Calculated properties

crystal; space group; method; result
monoclinic Al2Te3; Cc, monoclinic; r2SCAN+rVV10; unit-cell volume (Z = 4) 637.6 Å³
rhombohedral Li2IrOsO6; R3, rhombohedral; PET-OMat-S (machine-learned potential); cell volume V (hexagonal axes, 30 atoms) 301.2 Å³
Rb3FeS3; P-62m; DFT-PBE; "cell volume V (7 atoms) 235.8 Å³; volume per atom 33.69 Å³"
cubic BaB6; Pm-3m, cubic; PET-OMat-S (machine-learned potential); volume of the conventional unit cell (Z = 1) 78.17 Å³
tetragonal Sr3Y2Si3; P4/mbm, tetragonal; DFT-r2SCAN; "cell volume V 935.4 Å³; number of atoms in the cell 32"
monoclinic BaCaPtAs2; C2/m, monoclinic; DFT-r2SCAN; "volume of the unit cell 516.4 Å³; number of atoms in the cell 20"
HfTiSi; P4/nmm; DFT-HSE06; "unit-cell volume 102.9 Å³; number of formula units Z 2"
tetragonal CO2; P42/mnm, tetragonal; vdW-DF2; "unit cell volume (6 atoms) 82.36 Å³; volume per atom 13.73 Å³"
monoclinic MgSi; P21/m, monoclinic; DFT-PBEsol; unit cell volume (Z = 6) 224.8 Å³
TaWSe8; P422; DFT-PBE; "unit cell volume 230.5 Å³; number of atoms in the cell 10"
RhSbTe; P213; DFT-r2SCAN; conventional cell volume (12 atoms) 268.2 Å³
rhombohedral PbCdS2; R3m, rhombohedral; PET-OMat-S (machine-learned potential); conventional cell volume (hexagonal axes, 12 atoms) 369.8 Å³